Calculated properties

Hg3Mg3SSe5 [P3m1] by DFT-PBEsol → formation energy per atom -0.69 eV/atom
Fe₂Pt [Fd3̄m] by DFT (r2SCAN) → reflection dip wavelength λ_dip 570 nm, dip reflectance 53 %
Zr2Ta4Sn3C3 [C2/c] by DFT (r2SCAN) → Zr-4d N(E_F) per eV per Zr atom 0.73, Ta-5d N(E_F) per eV per Ta atom 0.83, Sn-5s N(E_F) per eV per Sn atom 0.042, Sn-5p N(E_F) per eV per Sn atom 0.23, C-2p N(E_F) per eV per C atom 0.086
BeSO4 [I-4] by DFT (r2SCAN) → magnitude of the S quadrupole coupling constant 1.21 MHz, highest NQR transition frequency for S 0.603 MHz, EFG tensor eigenvalue V_zz for O 14.5 ×10²¹ V/m², asymmetry parameter η of the O EFG tensor 0.13, magnitude of the O quadrupole coupling constant 8.95 MHz, highest NQR transition frequency for O 2.68 MHz
LuVO₄ (100) (I4₁/amd)/Ag₂GeS₃ (100) (Cmc2₁) by r²SCAN+rVV10 with HSE06 band edges → VBM of LuVO₄ relative to Ag₂GeS₃ -2.67 eV, CBM of LuVO₄ relative to Ag₂GeS₃ 0.134 eV
Na6AmO6 [R-3] by DFT (r2SCAN) → average Bader volume per Na atom 8.8 Å3, average Bader volume per Am atom 13.9 Å3, average Bader volume per O atom 18.0 Å3
Cs₃RhO₃ [Cmcm] by r²SCAN+rVV10 shifted to the HSE06 gap → calculated E_onset − E_g 0.24 eV, photon energy hν at the 10 per micron onset of direct absorption 3.88 eV, direct optical absorption coefficient α at λ = 589 nm 0.00 per μm, ideal solar cell efficiency for a 0.5 μm thick absorber with direct absorption only 5.8 %
TiMoS₃Se [P3m1], +2.25% uniaxial strain along [11-20], other dimensions held by HSE06+D3(BJ) → density of electronic states g(E) within roughly 0.2 eV on either side of the Fermi level 0.180 states/eV per atom, strain energy per atom 5.517 meV atom⁻¹, longitudinal stress in uniaxial tension (+) or compression (−) 4.288 GPa